Q: What does DFT (r2SCAN) give for La5PtIn2 [Pbam]?
A: The DOS at the Fermi level (SOC included) is 1.00 per eV per atom.

Task: estimate the r2SCAN shifted to the HSE06 gap result for RbTbO2 [R-3m].
Answer: static index of refraction (electronic only) 1.84, electronic part of the relative permittivity (εel) 3.37, refractive index at 589 nm 1.86, long-wavelength birefringence 0.067, 589 nm birefringence 0.071 and Abbe no. 41

Q: What does DFT (r2SCAN) give for PdCa2Ge [Amm2]?
A: The density of states at the Fermi energy is 0.57 per eV per atom.

Task: estimate the DFT (r2SCAN) result for La2Ir3AuGa4 [P-4m2].
Answer: ⟨q_Bader⟩(La) 1.64 e, ⟨q_Bader⟩(Ir) -1.35 e, ⟨q_Bader⟩(Au) -0.80 e and ⟨q_Bader⟩(Ga) 0.39 e

Q: What does DFT (r2SCAN) give for Ag2PtCa3 [Cmmm]?
A: The bare plasma frequency ωpl is 5.02 eV, the RMS Fermi velocity is 5.90 ×10⁵ m/s, the ρ0 × λ is 13.0 ×10⁻¹⁶ Ω m², the smallest principal plasma frequency is 4.93 eV, the maximum Drude plasma frequency is 5.12 eV and the ρλ along the most favorable axis is 12.0 ×10⁻¹⁶ Ω m².

Q: What does DFT (r2SCAN) give for SnGaEuH [P3m1]?
A: The mean atomic volume is 20.9 A^3/atom.

Task: estimate the DFT (r2SCAN) result for Ru4ZrY [F-43m].
Answer: perceptual lightness L* 90, a* value -3, colour coordinate b* 3 and chroma (C*ab) 4

Q: What does DFT (r2SCAN) give for V2BaSiO8 [P-3] (at T = 600 K)?
A: The frequency below which phonons contribute 50% of κL is 144 cm⁻¹ and the frequency below which phonons contribute 90% of κL is 477 cm⁻¹.